r2SCAN + spin-orbit coupling run on AlCsBr4 (No. 62), electrons in the conduction band finished: highest power factor over relaxation time (300 K) = 2.5 ×10¹⁰ W/(m K² s), highest power factor over relaxation time (600 K) = 6.8 ×10¹⁰ W/(m K² s), highest power factor over relaxation time (900 K) = 12 ×10¹⁰ W/(m K² s)
HSE06 + spin-orbit coupling run on Cu2MoS4 (P-42m), electrons finished: highest power factor over relaxation time (with a coefficient of at least 100 microvolt per K, 300 K) = 12 ×10¹⁰ W/(m K² s)